Simulation summary

## SrFe₂ZrO₆ [R32, No. 155]
DFT-PBE results
unit-cell volume (hexagonal axes, 30 atoms): 353.0 Å³

## LaAlH₆ [R3̄m, No. 166]
DFT-PBEsol results
volume of the unit cell (hexagonal axes): 224.0 Å³
number of formula units Z: 3

## CaCoSi₂O₆ pyroxene
DFT-r2SCAN results
volume of the conventional unit cell (Z = 4): 439.8 Å³
volume per atom: 10.99 Å³

## CuMgMnPtSe₄ [P4̄m2, No. 115]
r2SCAN+rVV10 results
unit cell volume: 364.6 Å³
number of atoms in the cell: 16

## wurtzite ZnO
MACE-MPA-0 (machine-learned potential) results
conventional cell volume: 49.66 Å³
number of formula units Z: 2

## Ce₃Co₂Zn₂ [C2/m, No. 12]
PET-OMat-S (machine-learned potential) results
cell volume: 291.5 Å³
number of formula units Z: 2

## Hf₄C₃As [P6₃/mmc, No. 194]
DFT-r2SCAN results
cell volume V: 225.8 Å³
number of formula units Z: 2

## MgPtCuGa [F4̄3m, No. 216]
DFT-PBEsol results
cell volume V: 229.8 Å³
number of formula units Z: 4

## ordered InAs₀.₂Sb₀.₈ [R3m, No. 160]
AM05 results
unit cell volume (hexagonal axes, 30 atoms): 1010 Å³
volume per atom: 33.66 Å³

## Ta₂NbRu₃ [P4/mmm, No. 123]
DFT-r2SCAN results
cell volume: 95.65 Å³
number of formula units Z: 1

## Hf₄CN₃ [I4/mmm, No. 139]
AM05 results
cell volume: 184.1 Å³
number of formula units Z: 2

## Th₂RuRhGe₂ [Imm2, No. 44]
DFT-r2SCAN results
cell volume (Z = 2): 258.2 Å³

## HfCo₃B₂ [P6/mmm, No. 191]
DFT-r2SCAN results
unit cell volume (Z = 1): 60.00 Å³

## CeNi₉In₂ [P4/mbm, No. 127]
DFT-r2SCAN results
cell volume (Z = 2): 323.5 Å³

## cubic Pb₂ScTaO₆ [Fm3̄m, No. 225]
DFT-HSE06 results
cell volume V (40 atoms): 536.0 Å³
volume per atom: 13.40 Å³

## Dy₃B₈S₁₁Cl₃ [P2₁/m, No. 11]
r2SCAN+rVV10 results
conventional cell volume: 1015 Å³
number of formula units Z: 2
volume per atom: 20.30 Å³